Calculated properties

Crystal & Symmetry & Functional & Remark & Computed direct gap E_g^dir [eV] \\
\hline
Pr₂NF₃ & #12 & DFT-r2SCAN & 4f levels left out & 3.43 \\